* FeZn (space group P4/mmm): r2SCAN meta-GGA stiffness matrix element C11 319 GPa, stiffness matrix element C12 21.2 GPa, stiffness matrix element C13 92.3 GPa, stiffness matrix element C33 205 GPa, stiffness matrix element C44 80.3 GPa, stiffness matrix element C66 10.3 GPa
* LaAgGeTe3 (space group P21/m): r2SCAN+rVV10 stiffness matrix element C11 52.5 GPa, stiffness matrix element C12 31.5 GPa, stiffness matrix element C13 23.9 GPa, stiffness matrix element C22 89.8 GPa, stiffness matrix element C23 23.4 GPa, stiffness matrix element C33 81.9 GPa
* AlP₃N₃HBr₄Cl₆ (space group P1̄): r2SCAN+rVV10 stiffness matrix element C44 5.7 GPa, stiffness matrix element C55 3.8 GPa, stiffness matrix element C66 5.9 GPa, stiffness matrix element C14 -0.1 GPa, stiffness matrix element C15 1.0 GPa, stiffness matrix element C16 0.9 GPa
* Ag₂SiF₈ (space group C2/m): r2SCAN meta-GGA stiffness matrix element C44 4.6 GPa, stiffness matrix element C55 7.8 GPa, stiffness matrix element C66 8.5 GPa, stiffness matrix element C15 -9.9 GPa, stiffness matrix element C25 -2.7 GPa, stiffness matrix element C35 -5.8 GPa
* Ca5ScIn6 (space group Immm): r2SCAN meta-GGA stiffness matrix element C11 86.5 GPa, stiffness matrix element C12 32.1 GPa, stiffness matrix element C13 4.7 GPa, stiffness matrix element C22 62.1 GPa, stiffness matrix element C23 35.4 GPa, stiffness matrix element C33 85.7 GPa
* BaSrAuSi₃ (space group Fmmm): r2SCAN meta-GGA stiffness matrix element C44 37.7 GPa, stiffness matrix element C55 61.4 GPa, stiffness matrix element C66 32.8 GPa
* Ti₄V₂O₉ (space group Cc): r2SCAN+U stiffness matrix element C46 4.9 GPa
* Sm₄N₂S₃ (space group C2/m): r2SCAN meta-GGA stiffness matrix element C11 135 GPa, stiffness matrix element C12 61.4 GPa, stiffness matrix element C13 48.3 GPa, stiffness matrix element C22 165 GPa, stiffness matrix element C23 44.5 GPa, stiffness matrix element C33 129 GPa
* Mg2InAl (space group P4/mmm): r2SCAN meta-GGA stiffness matrix element C11 91.3 GPa, stiffness matrix element C12 33.0 GPa, stiffness matrix element C13 33.5 GPa, stiffness matrix element C33 96.0 GPa, stiffness matrix element C44 22.2 GPa, stiffness matrix element C66 32.1 GPa
* RhPt₂Zn (space group Cmmm): r2SCAN meta-GGA stiffness matrix element C11 365 GPa, stiffness matrix element C12 216 GPa, stiffness matrix element C13 137 GPa, stiffness matrix element C22 327 GPa, stiffness matrix element C23 170 GPa, stiffness matrix element C33 422 GPa
* TaNbNi (space group Fmmm): r2SCAN meta-GGA stiffness matrix element C11 364 GPa, stiffness matrix element C12 148 GPa, stiffness matrix element C13 136 GPa, stiffness matrix element C22 316 GPa, stiffness matrix element C23 195 GPa, stiffness matrix element C33 319 GPa
* ScAg3Zn8 (space group P3m1): r2SCAN meta-GGA stiffness matrix element C11 165 GPa, stiffness matrix element C12 73.9 GPa, stiffness matrix element C13 58.7 GPa, stiffness matrix element C33 160 GPa, stiffness matrix element C44 22.7 GPa, stiffness matrix element C14 5.5 GPa
* LaBC (space group P2₁2₁2₁): r2SCAN meta-GGA stiffness matrix element C11 179 GPa, stiffness matrix element C12 62.9 GPa, stiffness matrix element C13 58.4 GPa, stiffness matrix element C22 195 GPa, stiffness matrix element C23 46.7 GPa, stiffness matrix element C33 199 GPa
* Ta₆Cr₅Al (space group Immm): r2SCAN meta-GGA stiffness matrix element C44 62.4 GPa, stiffness matrix element C55 99.1 GPa, stiffness matrix element C66 62.2 GPa
* Y₂IrCu₃Ge₄ (space group P4̄m2): r2SCAN meta-GGA stiffness matrix element C11 162 GPa, stiffness matrix element C12 85.7 GPa, stiffness matrix element C13 105 GPa, stiffness matrix element C33 180 GPa, stiffness matrix element C44 37.9 GPa, stiffness matrix element C66 36.7 GPa
* Co₂Fe₃V(PO₄)₆ (space group P1): r2SCAN+U stiffness matrix element C45 -6.0 GPa, stiffness matrix element C46 1.0 GPa, stiffness matrix element C56 8.9 GPa